Simulation summary

r²SCAN predicts that AgAu3La3 in Imm2, #44 has an interband ε2 (0.5 eV) of 67, an interband ε2 (0.75 eV) of 71, an interband ε2 (1 eV) of 41, an interband ε2 (1.25 eV) of 27, an interband ε2 (1.5 eV) of 19 and an interband ε2 (2 eV) of 10.